First-principles data

1. intermetallic Ti4Nb4Ir (I4/mmm): r2SCAN ΔEf -0.23 eV atom⁻¹